* CrPt5 (Cmmm): MGGAC (remark: other calculations of this phase find no net moment) net magnetic moment 3.87 μB per formula unit
* Sc4Hf3S12 (C2/m): r²SCAN+rVV10 magnetic moment per formula unit 0.00 μB
* CeRu2P2 (I4/mmm, no. 139): r²SCAN (remark: the magnetic order is undecided) net magnetic moment per f.u. 0.7 Bohr magnetons
* C18H8CuF4N2O4 (P-1): r²SCAN+rVV10 net moment per formula unit 1.00 μB
* KZnP (P6_3/mmc, no. 194): r²SCAN magnetic moment 0.00 μB/formula unit
* Cs3PdSb (Cmcm, no. 63): r²SCAN+rVV10 net magnetic moment 0.37 μB/formula unit
* CrVO4 (Pmn21): r²SCAN net moment 3.0 μB/formula unit
* Ba2MnWO6 (I4/mmm, no. 139): HSE06 (remark: not the ground state) magnetic moment per formula unit 5.0 μB
* Li2AuTl (F-43m, no. 216): r²SCAN total spin moment 0.00 μB/formula unit
* NaMn2Si2Te6 (P-31c, no. 163): r²SCAN total magnetic moment 9.00 μB per formula unit
* Ba3Sn4Ge2 (Pnma, no. 62): r²SCAN magnetic moment 0.00 μB/formula unit
* Na3Bi3V2O10 (Amm2, no. 38): r²SCAN+U (remark: the magnetic order is undecided) total spin moment per formula unit 2.00 μB
* W2FeB2 (P4/mbm): LDA (remark: other calculations of this phase find no net moment) total spin moment 1.56 μB per formula unit
* ThBC (C2/m, no. 12): r²SCAN total magnetic moment 0.00 μB/formula unit
* wurtzite LaN (P6_3mc, no. 186): r²SCAN total spin moment per formula unit 0.00 μB
* RbMn2HTe2 (P4/mmm, no. 123): r²SCAN+rVV10 magnetic moment per formula unit 0.00 μB
* wurtzite ZnS: HSE06+D3 magnetic moment 0.00 μB per formula unit
* CsIO4 (I41/a): r²SCAN+rVV10 magnetic moment 0.00 μB per formula unit
* BaLa4Cu4FeO13 (P4/m, no. 83): r²SCAN+U total magnetic moment 0.00 μB/formula unit
* SrRu2S5 (Cmc2_1, no. 36): r²SCAN magnetic moment 0.00 μB per formula unit
* FeMnCdPb (P4mm, no. 99): WC (remark: another spin order may be lower) magnetic moment 5.97 μB per formula unit
* MgHf2TiN4 (P-6m2): r²SCAN magnetic moment 0.00 μB/formula unit
* Sr4CoO5 (P21/m): r²SCAN net magnetic moment 0.00 μB/formula unit
* TaAgCo4 (F-43m): HSE06 (remark: another spin order may be lower) total magnetic moment 6.51 μB/formula unit